[DFT (r2SCAN)] TaCrGaC in P-3m1: Cr-site μ_spin magnitude (incl. SOC) = 2.10 μB
[DFT (r2SCAN)] strontium platinum silicide Sr4Pt3Si in Pmm2 (remark: metallic, and in good metals electrons carry most of the heat): Pugh's ductility index (B/G) = 2.41, P-wave velocity VP = 3.23 km s⁻¹, shear sound velocity = 1.67 km s⁻¹, Debye-averaged speed of sound = 1.87 km s⁻¹, ΘD = 184 K, κL,min = 0.40 W/mK
[r2SCAN+rVV10] non-crystalline GeTeS (atomic ratio Ge:Te:S = 18:52:30) (remark: a learned potential made the glass; the alloy has partly unmixed; this method failed its lab check; its conductivities tend to be low): harmonic (Allen-Feldman) thermal conductivity at 600 K = 0.135 W/mK
[r2SCAN with HSE06 band edges] orthorhombic BeSiN2 in Pna2_1, C-for-N substitution, 4a (0.08, 0.62, 0.37): unpaired-electron count n_unp at a net charge of +1 = 0.00, unpaired-electron count n_unp at a net charge of 0 = 1, unpaired-electron count n_unp at a net charge of -1 = 0.00
[r2SCAN with HSE06 band edges] AuGaS2 in Cc, Fe on Ga's site, in the growth that favours it most: defect formation enthalpy with the Fermi energy at midgap = 0.11 eV
[PBEsol+DMFT] V in Im-3m: largest lasting magnetic moment of any d shell in the paramagnetic regime = 0.331 μB, largest equal-time local magnetic moment of any d shell = 1.928 μB, quasiparticle mass enhancement = 1.344
[r2SCAN+U] manganese gallium fluoride MnGa2F6 in C2/c, (010) slab, top layer 2 F, then 2 F, from the bulk band edges: CBM depth below vacuum = 4.18 eV
[DFT (r2SCAN)] yttrium silver sulfide Y5AgS4 in C2/m: elastic stiffness C46 = -19.0 GPa
[r2SCAN+rVV10] magnesium indium gallium telluride MgInGaTe4 in I-4: Pugh's ductility index (B/G) = 1.84, P-wave velocity VP = 3.19 km s⁻¹, shear sound velocity = 1.79 km s⁻¹, Debye-averaged speed of sound = 1.99 km s⁻¹, ΘD = 184 K, κL,min = 0.36 W/mK
[r2SCAN+U] scandium indium chromium oxide ScIn2CrO6 in R3: effective hole mass parallel to the ab plane = 4.5 mₑ, c-axis hole effective mass = 4.1 mₑ
[r2SCAN+rVV10] In5Ga2Bi4 intermetallic in P-1 (remark: metallic, and in good metals electrons carry most of the heat): Pugh's ductility index (B/G) = 3.97, P-wave velocity VP = 2.37 km s⁻¹, shear sound velocity = 1.03 km s⁻¹, Debye-averaged speed of sound = 1.16 km s⁻¹, ΘD = 114 K, κL,min = 0.27 W/mK
[hybrid DFT (HSE06)] Ga2B3P5 in Imm2: computed maximum bandgap in the neighbourhood of the Fermi energy = 0.772 eV, computed E_LUMO − E_HOMO = 0.772 eV
[r2SCAN with spin–orbit coupling] Ca2Co2Ni15 intermetallic in R-3m: spin magnetisation = 0.65 T
[r2SCAN+rVV10 with HSE06 band edges] YSe(100) [Fm-3m]/Li2Se(110) [Fm-3m] (remark: this method failed a lab check: a barrier's change between two metals on one substrate): electron Schottky barrier = 0.630 eV, hole Schottky barrier = 3.05 eV
[DFT (r2SCAN)] copper silicide Cu6Si in R-3m: computed VBM–CBM gap = 0.00 eV
[DFT (r2SCAN)] Sc5Mg2Co2Pd intermetallic in P4/mbm: Sc-3d N(EF) per eV per Sc atom = 0.77, Co-3d N(EF) per eV per Co atom = 0.41, Pd-4d N(EF) per eV per Pd atom = 0.12
[DFT (r2SCAN)] TaFe2Ru intermetallic in F-43m: interband imaginary permittivity ε″ at 0.5 eV = 69, interband imaginary permittivity ε″ at 0.75 eV = 49, interband imaginary permittivity ε″ at 1 eV = 76, interband imaginary permittivity ε″ at 1.25 eV = 48, interband imaginary permittivity ε″ at 1.5 eV = 32, interband imaginary permittivity ε″ at 2 eV = 26
[DFT (r2SCAN)] Ni3Au5 intermetallic in Cmmm: atomic volume = 15.0 Å³/atom
[r2SCAN with spin–orbit coupling] Ra2ZnBi2 intermetallic in Ibam: valence-band spin splitting Δv = 0.00 meV, spin-splitting coefficient αVB = 0.00 eV Å, spin-splitting energy ΔE (CB) = 0.00 meV, SOC-induced spin-splitting parameter α (conduction band) = 0.00 eV Å
[DFT (r2SCAN)] NpOsPN in P4/nmm: CIELAB lightness L* = 70, CIE a* = 5, colour coordinate b* = 6, C*ab = 8
[r2SCAN+rVV10] NiAs-type PdTe: density = 9.07 g/cm³, ΔE vs. competing phases = 14 meV per atom, cohesive energy per atom = 3.84 eV atom⁻¹, total DOS at the Fermi energy = 0.52 per eV per atom [observed: density 9.18 g/cm³ (kotulskite, nickeline type), cohesive energy 626 kJ/mol (heats of formation)]
[DFT (r2SCAN)] CsYTe3O8 in R-3: E above hull = 0.0 meV per atom, cohesive energy per atom = 4.46 eV atom⁻¹, density = 5.37 g/cm³, energy of formation including the spin-orbit interaction = -1.807 eV atom⁻¹
[r2SCAN+U+rVV10] W6PCl17 in C2 (remark: without LO-TO splitting): ω_max(Γ) = 401 cm⁻¹
[DFT (PBEsol)] Ga2Ir2Fe2TiZr in P-4m2, ordered P-4m2 structure with 67% unlike-atom pairs: average DOS within approximately ±0.4 eV of the Fermi level = 0.346 states/eV per atom, relative energy vs. the P-4m2 ordering with 100% heteroatomic pairs = 50.11 meV per atom